First-principles data

C12H10Cl2N2Zn (space group P-1) by r2SCAN+rVV10 → volume of the conventional unit cell (Z = 2) 596.7 Å³
O₆SnSr₂Ti (space group I4/m) by r2SCANh → unit-cell volume 249.2 Å³, number of atoms in the cell 20
SSeSn₃Te (space group I4mm) by PET-OMat-S (machine-learned potential) → volume of the unit cell (12 atoms) 349.5 Å³
AlIn₃N₄ (space group P4̄3m) by GGA-PBEsol → conventional cell volume 114.6 Å³, number of formula units Z 1, volume per atom 14.33 Å³
Ta4NiSi (space group I422) by r²SCAN → unit cell volume 189.2 Å³, number of formula units Z 2
AlMo₆Sn (space group Pm3̄) by LAK → unit cell volume (8 atoms) 132.0 Å³
MgP₂Rb₂S₆ (space group Pnnm) by r2SCAN+rVV10 → unit cell volume 562.8 Å³, number of atoms in the cell 22
Cd2SnMgO4 (space group Imm2) by r²SCAN → cell volume 272.3 Å³, number of atoms in the cell 16
LaMgPd (space group P6̄2m) by r²SCAN → unit cell volume 216.4 Å³, number of atoms in the cell 9
Ag₂SeTe₂Ti (space group Cmc2₁) by PET-OMat-S (machine-learned potential) → cell volume 720.0 Å³, number of atoms in the cell 24
D019 InTi₃ by GGA-PBEsol → cell volume V 139.1 Å³, number of atoms in the cell 8
BaF₈Sc₂ (space group C2) by PBE0 → unit cell volume 334.2 Å³, number of atoms in the cell 22
YInPb2O7 (space group Imma) by PET-OMat-S (machine-learned potential) → unit-cell volume (44 atoms) 616.0 Å³
BGaIn₂P₃Sb (space group Amm2) by PET-OMat-S (machine-learned potential) → unit-cell volume 366.5 Å³, number of formula units Z 2
Au₂LaSb₂Sr (space group P3̄m1) by revTPSS → unit-cell volume (Z = 1) 162.0 Å³
CdHgSeTe (space group P3m1) by GGA-PBEsol → conventional cell volume 125.6 Å³, number of formula units Z 1
wurtzite ZnTe (space group P63mc) by MACE-MPA-0+D3(BJ) (machine-learned potential) → unit-cell volume (Z = 2) 114.8 Å³, volume per atom 28.70 Å³
Ruddlesden-Popper Sr2TiO4 (space group I4/mmm) by GGA-PBEsol → cell volume V (Z = 2) 187.2 Å³
Ba₂CuZn (space group P6₃/mmc) by GGA-PBEsol → cell volume V (8 atoms) 282.3 Å³
covellite CuS by r2SCAN+rVV10 → volume of the unit cell (Z = 6) 198.6 Å³
CdGa₂Sc₃ (space group P4/mmm) by GGA-PBEsol → conventional cell volume 114.5 Å³, number of atoms in the cell 6
α-OSn (space group P4/nmm) by SCAN → volume of the unit cell (Z = 2) 70.60 Å³
BaSrPb (space group Pnma) by HSE → unit cell volume (Z = 4) 511.6 Å³
BiSe₂ (space group Ibam) by r²SCAN → unit cell volume 676.2 Å³, number of formula units Z 8, volume per atom 28.18 Å³